With r2SCAN+rVV10, we obtain for F₈H₂PbPt (C2/m, no. 12) an effective mass of electrons of 1.90 mₑ. With r2SCAN+rVV10, we obtain for MgBrCl (magnesium bromide chloride) (C2/m, no. 12) an effective mass of electrons of 0.34 mₑ. Calculations on C14H14CuIN2O2 (Pc) with r2SCAN+rVV10 yield an effective mass of electrons of 8.00 mₑ. With WC, we obtain for Cu2InAlSSe3 (P1) an effective mass of electrons of 0.07 mₑ. With DFT-r2SCAN, we obtain for La₂O₆U (Immm, no. 71) an effective mass of electrons of 4.80 mₑ. With r2SCAN+rVV10, we obtain for Ba₂KLaS₄ (P2/m, no. 10) an effective mass of electrons of 0.53 mₑ. With DFT-PBEsol, we obtain for N₆Zn (C2, no. 5) ((010) in-plane biaxial strain of +2.4%) (remark: doubtful) an effective mass of electrons of 1.23 mₑ. Calculations on ZnBeF4 (I-4) with DFT-r2SCAN yield an effective mass of electrons of 0.73 mₑ. Calculations on N₂O₅Ti₄ (I4cm, no. 108) (at the lattice parameters of Zr₄N₂O₅) with DFT-PBEsol yield an effective mass of electrons of 4.54 mₑ. With r2SCAN+rVV10, we obtain for Li₂NpTe₃ (C2/m, no. 12) an effective mass of electrons of 6.10 mₑ. Calculations on CaRuO4 (I41/amd) (-3% biaxial strain in the (001) plane, other dimensions held) with DFT-r2SCAN yield an effective mass of electrons of 4.91 mₑ. With r2SCAN+U+rVV10, we obtain for NaLiMn2Br6 (R3) an effective mass of electrons of 1.70 mₑ. Calculations on S₅SeTiZr₂ (Cm, no. 8) with rVV10 (remark: doubtful) yield an effective mass of electrons of 0.68 mₑ. With DFT-r2SCAN, we obtain for PbPt₂SiZr₂ (R3m, no. 160) an effective mass of electrons of 0.97 mₑ. With DFT-r2SCAN, we obtain for Be₂F₆Zn (C2/c, no. 15) an effective mass of electrons of 0.70 mₑ. With DFT-r2SCAN, we obtain for B₂Be₂O₆Pb (P1̄, no. 2) an effective mass of electrons of 1.10 mₑ. With r2SCAN+rVV10, we obtain for BiCl₆KSr (P3̄1c, no. 163) an effective mass of electrons of 4.50 mₑ. With r2SCAN+U, we obtain for Ba3V4(PO4)6 (P21) an effective mass of electrons of 43.00 mₑ. Calculations on C₃H₇N₁₁O₂ (Cc, no. 9) with r2SCAN+rVV10 yield an effective mass of electrons of 14.00 mₑ. Calculations on AlGaS2Se (Cmc21) with vdW-DF-cx (remark: doubtful) yield an effective mass of electrons of 0.42 mₑ. With r2SCAN+rVV10, we obtain for As₂CuK₅ (P6₃/mmc, no. 194) an effective mass of electrons of 0.26 mₑ. Calculations on SrZnO₂ (strontium zinc oxide) (Pnma, no. 62) with r2SCAN+rVV10, without spin-orbit coupling, over all directions yield an effective mass of electrons of 0.35 mₑ. With DFT-PBEsol, we obtain for CdP₂Rb₄ (R3̄m, no. 166) an effective mass of electrons of 0.26 mₑ. Calculations on F₃PbTl (R3m, no. 160) with HSE06 with spin-orbit coupling where it matters yield an effective mass of electrons of 1.03 mₑ.